First-principles data

When chromium antimonate [Cmmm] is calculated with r2SCAN+U, averaged at 300 K, the mean hole effective mass mh* is 3.39 m_e.

We ran r2SCAN, averaged at 300 K on monoclinic NaSbS2 [C2/c] and found that its mean hole effective mass mh* is 0.41 m_e.

We ran r2SCAN+rVV10, averaged at 300 K on In2O2ICl [Pmm2] and found that its mean hole effective mass mh* is 0.56 m_e.

We ran r2SCAN+rVV10, averaged at 300 K on Mg5CaSb2As2 [P-3m1] and found that its mean hole effective mass mh* is 1.04 m_e.

When zincblende magnesium monosulfide is calculated with r2SCAN+rVV10, averaged at 300 K, the mean hole effective mass mh* is 1.56 m_e.

We ran r2SCAN, averaged at 300 K on CdScAsSe [P3m1] and found that its mean hole effective mass mh* is 0.37 m_e.

We ran r2SCAN+rVV10, averaged at 300 K on Hg2LaKSe4 [P-3m1] and found that its mean hole effective mass mh* is 0.73 m_e.

When InYF6 [R-3] is calculated with r2SCAN+rVV10, averaged at 300 K, the mean hole effective mass mh* is 11.06 m_e.

We ran r2SCAN, averaged at 300 K on Li6MoN4 [P42/nmc] and found that its mean hole effective mass mh* is 1.70 m_e.

In the lab, InSe (γ, R3m) shows a hole mass of 0.73 m_e (in the basal plane, photoluminescence). When monoclinic InSe [C2/m] is calculated with r2SCAN+rVV10, averaged at 300 K, the mean hole effective mass mh* is 0.34 m_e.

When antimony sulfochloride [Pnma] is calculated with a calculation of effective masses (r2SCAN on HSE06+D3's structure, without spin-orbit coupling), the mean hole effective mass mh* is 0.71 m_e, the electron density-of-states effective mass is 1.21 m_e, the electron effective mass along the lightest direction (r2SCAN) is 0.30 m_e, the maximum directional electron effective mass is 1.72 m_e, the energy separation to the next conduction band at the CBM is 0.39 eV and the hole DOS mass is 1.14 m_e.

We ran r2SCAN, averaged at 300 K on Pb6B10O21 [P-1] and found that its mean hole effective mass mh* is 1.57 m_e.

When In2S2Br [C2/m] is calculated with r2SCAN, averaged at 300 K, the mean hole effective mass mh* is 2.22 m_e.

When InSiHS [Pmn21] is calculated with r2SCAN+rVV10, averaged at 300 K, the mean hole effective mass mh* is 0.37 m_e.

We ran r2SCAN, averaged at 300 K on TlPb2Ta3O10 [Pmm2] and found that its mean hole effective mass mh* is 0.77 m_e.

When PbSb2O6-type calcium metaantimonate is calculated with r2SCAN, averaged at 300 K, the mean hole effective mass mh* is 4.778 m_e.